Crystal, Space group, System, observed, Method, Remark, Result
Ti₂LaBaO₅, "P4/mmm, #123", -, -, SevenNet-l3i5 (machine-learned potential), -, arithmetic mean of the Voigt and Reuss shear moduli 65.42 GPa; Young's modulus E in the Hill approximation 168.3 GPa; elastic constant C11 283.1 GPa; elastic constant C12 136.4 GPa; elastic constant C13 73.17 GPa; elastic constant C33 146.3 GPa
Ag₂NiSr₈, "C2/m, #12", -, -, r²SCAN+rVV10, -, magnetization M 0.01 Bohr magnetons per atom
IrNdSi₃, "I4mm, #107", -, -, r²SCAN with spin–orbit coupling, "The undoped crystal's own electrons and holes change the coefficient by 10 μV/K or more up to 10²¹ per cm³ at 300 K, up to 10²¹ at 600 K and up to 10²¹ at 900 K, and the second set's often at heavier doping and lower temperature too. Those values hang on the overlap, and on giving electrons and holes the same relaxation time. In the DFT code and without spin-orbit coupling, HSE06 gives these bands no gap", "S (undoped, 300 K) 2 uV/K; S (undoped, 600 K) 4 uV/K; S (undoped, 900 K) 5 uV/K"
rock-salt PbTe, -, -, "electron mass 0.21 m_e (halite, density-of-states)", r²SCAN+rVV10, -, electron band mass 0.19 m0
chalcopyrite Ga₀.₅Al₀.₅P, -, "Co dopant on a Ga site (Co(Ga)), at the chemical potential limit most favorable to the defect", -, r²SCAN with HSE06 band edges, -, defect formation energy at the valence band maximum (q = +2) 1.92 eV; defect formation energy at the valence band maximum (q = +1) 1.76 eV; defect formation energy at the valence band maximum (q = 0) 1.94 eV; defect formation energy at the valence band maximum (q = -1) 2.57 eV; defect formation energy at the valence band maximum (q = -2) 4.95 eV
Ga₄InPd₃Ba₂, "P-4m2, #115", -, -, r2SCAN meta-GGA, -, size of the In NMR quadrupolar coupling CQ 112 MHz; max. NQR freq. (In) 18.6 MHz
Ti₆Zr₃C₂N, "C2/m, #12", -, -, DFT-LDA, -, calculated electronic band gap 0.00 eV
Ga₃V₄Sc₂N₃, "C2/c, #15", -, -, r2SCAN meta-GGA, -, Sc 3d orbital occupancy per atom 1.7; barycentre of the filled part of the Sc 3d band referenced to the Fermi energy -2.78 eV; V 3d orbital occupancy per atom 3.7; barycentre of the filled part of the V 3d band referenced to the Fermi energy -2.33 eV; Ga 4s orbital occupancy per atom 1.1; barycentre of the filled part of the Ga 4s band referenced to the Fermi energy -7.07 eV
Au₂SrSb₂, "P2₁/m, #11", -, -, r²SCAN+rVV10, -, bare Drude plasma energy 3.91 eV; smallest principal value of unscreened ħω_p 2.30 eV; ħω of the lowest plasmon 11.79 eV; opaque-surface solar absorptance α_sol 48 %; light transmittance τv of a 10 nm layer 27 %; spectral width of the hyperbolic regime 0.00 eV
Co₃Fe₄, "C2/m, #12", -, -, r2SCAN meta-GGA, -, Fe-3d N(EF) per eV per Fe atom 0.32; Co-3d N(EF) per eV per Co atom 0.28
ZrCdAg₂S₄, "I-42m, #121", -, -, vdW-DF-C09, -, lowest q = 0 optical phonon frequency ν_opt (minus sign if imaginary) 17.11 cm-1
IrKH₂Cl₈, "P-1, #2", -, -, r²SCAN+rVV10, -, atomisation energy per atom including spin-orbit effects 2.80 eV/atom
Cu2GaBSe4, I-4, -, -, DD-r²SCANH with spin-orbit coupling, -, calculated electronic band gap 2.00 eV
CsRbLi2Br4, Imm2, -, -, r2SCAN meta-GGA, -, ΔHf -1.97 eV/atom
Ti₃Si, "P4₂/n, #86", -, -, GGA-PBEsol, -, G 65 GPa; Young's modulus of elasticity 169 GPa
cinnabar-type HgSe, "P3₂21, #154", In dopant on a Hg site (In(Hg)), -, r²SCAN+rVV10 with HSE06 band edges, further charges may be stable, (+/0) CTL above the VBM 1.41 eV; (+/0) CTL below the CBM 0.02 eV